Calculated properties

crystal; symmetry; method; nearest-neighbour Cu–Cu distance [Å]; closest La–Cu contact distance [Å]; closest Sr–Cu contact distance [Å]
SrLa2Cu2; P4/mbm; r2SCAN; 2.76; 3.04; 3.39